Computed values

At the PET-OMat-S (machine-learned potential) level, iron aluminum silicide (Fe5AlSi4) (space group P4/mmm) shows a unit-cell volume (10 atoms) of 106.9 Å³.